Calculated properties

crystal, space group, theory, result
BeZn2S2Se, I-4m2, r2SCAN, volume of the unit cell 224.9 Å³; number of formula units Z 2
Pb2SeTe, "P4/mmm, No. 123", HSE06, unit-cell volume 128.4 Å³; number of formula units Z 1
Ti3Pt2NiGe3, Imm2, PBEsol, unit cell volume 295.5 Å³; number of atoms in the cell 18; volume per atom 16.41 Å³
Hf2TiGeO8, Pmmm, WC, cell volume V 134.6 Å³; number of atoms in the cell 12
B2Co3V, "P6/mmm, No. 191", r²SCAN+rVV10, conventional cell volume 55.51 Å³; number of formula units Z 1; volume per atom 9.252 Å³
V3GaAl, C2/m, r2SCAN, cell volume V (20 atoms) 287.4 Å³
KNaCu2Se2, P-3m1, HISS, unit cell volume (6 atoms) 133.4 Å³; volume per atom 22.23 Å³
Al2Ti, "Cmmm, No. 65", PBE, unit-cell volume 191.4 Å³; number of formula units Z 4